When hcp In is calculated with LDA, the cell volume V (2 atoms) is 49.25 Å³ and the volume per atom is 24.63 Å³.

We ran PET-OMAD-S (machine-learned potential) on Ag1 B1 S2 in R3m and found that its cell volume V (hexagonal axes) is 190.1 Å³ and its number of formula units Z is 3.